DFT results

Within DFT-PBEsol, ordered Mg0.8Hg0.2S (R3m, No. 160) is found to have a formation energy of -1.17 eV per atom.
RbSbSeO6 (P312, No. 149) was studied in r2SCAN + SOC, where its spin-splitting energy ΔE (VB) equals 9 meV and its SOC-induced conduction-band spin splitting equals 0.00 meV.
NaZnVF6 (P-31c) was studied in r2SCAN+U, where its magnetic moment equals 0.22 μ_B/atom.
Within r2SCAN+rVV10, Tl2Bi8S13 (C2/m, No. 12) is found to have an E_above_hull of 3 meV per atom, an atomization energy per atom of 3.30 eV per atom, a density ρ of 6.75 g/cc and an E_form (SOC) of -0.342 eV per atom.
Within DFT-r2SCAN, La3Co2Ge4 (C2/m, No. 12) is found to have an occupation n_4s per Ge atom of 1.4, an occupied Ge 4s band centre relative to EF of -8.56 eV, an occupation n_4p per Ge atom of 2.9 and an occupied Ge 4p band centre relative to EF of -2.55 eV.
The (0001) surface of LiGdCu2As2 (P-3m1) (slab: large) was studied in RPBE, where its adsorption energy of atomic chlorine at the GGA-RPBE level equals -1.45 eV.
MgNiGe3As4 (P-1, No. 2) was studied in r2SCAN+rVV10, where its formation energy equals -0.20 eV per atom.
Within DFT-r2SCAN, Ba2CaReO6 (P-1, No. 2) is found to have an E_above_hull of 0.0 meV per atom, an atomization energy per atom of 5.85 eV per atom, a density ρ of 6.75 g/cc and an E_form (SOC) of -2.777 eV per atom.
Within r2SCAN+rVV10, ordered MgTe0.25Se0.75 (R3m, No. 160) is found to have an E_above_hull of 37 meV per atom, an atomization energy per atom of 3.56 eV per atom, a density ρ of 3.45 g/cc and an E_form (SOC) of -1.321 eV per atom.
Within DFT-r2SCAN, CsLuMo2O8 (P-3m1, No. 164) is found to have an electron DOS effective mass of 2.6 m0, an effective density of states for electrons at T = 300 K of 1.1e+20 per cm³, a splitting between the lowest and second-lowest conduction bands of 0.00 eV, a mh of 9.9 m0, a hole DOS mass mdh of 16 m0 and an effective density of states in the valence band at 300 K of 1.6e+21 per cm³.
Within DFT-r2SCAN, La4ScZn (P4/mmm, No. 123) is found to have a Vzz(Sc) of 0.61 ×10²¹ V/m², a η of the EFG at Sc of 0.00, a magnitude of e²qQ/h at the Sc site of 3.26 MHz, a highest zero-field quadrupole resonance frequency of the Sc nuclei of 0.700 MHz, a Vzz(Zn) of -1.37 ×10²¹ V/m² and a η of the EFG at Zn of 0.00.
In12Sn2Bi7 (P-6, No. 174) was studied in r2SCAN+rVV10, where its mean atoms-in-molecules (AIM) charge on In equals 0.09 e, its mean atoms-in-molecules (AIM) charge on Sn equals 0.14 e and its mean atoms-in-molecules (AIM) charge on Bi equals -0.20 e.
Within r2SCAN+rVV10, a sheet of TiMnS4 (P2/m) (2 layers) is found to have a cleavage energy of 0.32 J/m^2.
Within PET-OMAD-S (machine-learned potential), Ca5PdCu4 (P4/mmm, No. 123) is found to have a minimum optical phonon frequency ω_min at the Γ point (imaginary modes negative) of 44.08 cm⁻¹.
Within DFT-HSE06, Bi4ZrSi5O18 (Pm, No. 6) is found to have a volume of 14.5 Å³ per atom.
Within DFT (LDA), inyoite (CaB3O3(OH)5·4H2O) is found to have a formation energy of -1.86 eV per atom.
Ni8Zn2In (C2/m) was studied in r2SCAN + SOC, where its spin magnetization equals 0.23 T.
Interstitial H in KBH4 (P42/nmc) was studied in DFT-HSE06, where its (+1/0) defect level above the top of the valence band equals 4.30 eV, its donor ionization energy (+1/0) equals 3.10 eV, its acceptor ionization energy (0/-1) equals 4.34 eV and its (0/-1) defect level below the bottom of the conduction band equals 3.06 eV.
Within DFT-HSE06, CaRhTeO6 (P-31c) is found to have a calculated E_gap of 1.69 eV.
a CoSn2/In2AsP(001) Schottky junction was studied in r2SCAN with HSE06 band edges (remark: this method failed its lab check), where its n-type barrier height equals -0.03 eV and its p-type barrier height equals 0.78 eV.
Within r2SCAN+rVV10, amorphous Ta20.9Hf5.1Ti3.9O70.1 (remark: a learned potential made the glass) is found to have a density ρ of 7.38 g/cc.
Within DFT-r2SCAN, RbF2 (I4/mmm, No. 139) is found to have an ab-plane hole mass of 20 m0 and a mh* (∥ c) of 7.0 m0.
Within DFT-r2SCAN, Ba3ScTe2O9 (P-3m1, No. 164) is found to have a density of states at the Fermi level of 0.12 per eV per atom.
SrCa2LaNi (P4/mmm, No. 123) was studied in DFT-HSE06, where its bulk modulus K equals 27 GPa.
HgZn2S3 (R3m) was studied in DFT-HSE06, where its a-axis lattice constant equals 3.940 Å, its c lattice constant equals 29.27 Å, its density ρ equals 5.413 g/cc, its mean NN distance equals 2.380 Å and its minimum atomic pair distance r_min equals 2.336 Å.
KBa2V2F11 (C2/m, No. 12) was studied in r2SCAN+U, where its closest V–F contact distance equals 1.92 Å, its closest Ba–F contact distance equals 2.76 Å and its closest K–F contact distance equals 2.91 Å.
Rh2PtGa3 (P-3m1, No. 164) was studied in DFT-r2SCAN, where its maximum ρλ over the transport axes equals 12.1 ×10⁻¹⁶ Ω m² and its transport spin polarization equals 6 %.
Within DFT-HSE06, YMn2Si2 (I4/mmm) (remark: doubtful) is found to have a minimum optical phonon frequency ω_min at the Γ point (imaginary modes negative) of 154.0 cm⁻¹.
ZrCo4Pt (F-43m, No. 216) was studied in DFT-HSE06, where its calculated E_gap equals 0.00 eV.
Within DFT-r2SCAN, Mn2FeGe5 (P-4n2, No. 118) is found to have a magnetic moment of 0.00 μ_B/atom.
Within DFT-HSE06, the (100) surface of InTeS (Cmcm) (7.8 Å film) (remark: doubtful: it includes the strain energy of another functional's geometry) is found to have a surface energy of 0.58 J/m^2.
Within DFT-r2SCAN, ordered Zr0.5Ti1.5S3 (P-31c, No. 163) is found to have a magnetic moment of 0.00 μ_B/atom.